Computed values

At the r2SCAN level, SrAl2Si2 [#164] shows a magnetic moment per formula unit of 0.00 μB. According to r²SCAN+rVV10, AgAsSe3 [P-1] has a magnetic moment per formula unit of 0.00 μB. According to r2SCAN, Ca4Zr4Ge7BO28 [P1] (remark: the magnetic order is undecided) has a magnetic moment per formula unit of 1.00 μB. According to r2SCAN, RaHfO3 [#221] has a magnetic moment per formula unit of 0.00 μB. According to r2SCAN, NaSr2Pd3Zn2 [#63] has a magnetic moment per formula unit of 0.00 μB. At the rev-vdW-DF2 level, Cs2KSbF6 [#87] shows a magnetic moment per formula unit of 0.00 μB. According to r2SCAN, Ba2HfSi2O8 [#147] has a magnetic moment per formula unit of 0.00 μB. According to r2SCAN, AlV3S6 [#2] (remark: the magnetic order is undecided) has a magnetic moment per formula unit of 6.0 μB.